Simulation summary

Q: What does MVS give for monoclinic Ga2O5SrZn (C2, #5)?
A: The calculated smallest valence-to-conduction band gap at the same k-point is 2.746 eV.